First-principles data

Cu2HgI3Br (Cm) by r2SCAN+rVV10 -> formation energy relative to the convex hull 22 meV per atom, cohesive energy (E_coh) 2.40 eV/atom, mass per unit volume 6.01 g/cc, ΔHf (incl. SOC) -0.273 eV/atom
rhombohedral RbLiTl2Cl8 (R32) by r2SCAN+rVV10 -> formation energy relative to the convex hull 68 meV per atom, cohesive energy (E_coh) 2.79 eV/atom, mass per unit volume 3.88 g/cc, ΔHf (incl. SOC) -1.313 eV/atom
triclinic C14H10Cl2N2O (P-1) by r2SCAN+rVV10 -> formation energy relative to the convex hull 317 meV per atom, cohesive energy (E_coh) 5.13 eV/atom, mass per unit volume 1.51 g/cc
monoclinic K3PmSm2O6 (C2/m) by DFT (r2SCAN) (remark: 4f levels left out) -> formation energy relative to the convex hull 0.0 meV per atom, mass per unit volume 5.31 g/cc